| formula | method | work of separation [J/m²] | shortest distance across [Å] | interface dipole [eV] |
|---|---|---|---|---|
| Pm-3m K3OI(100) on P-3m1 SnS2(0001) | r2SCAN+rVV10 | 0.54 | 3.13 | -2.62 |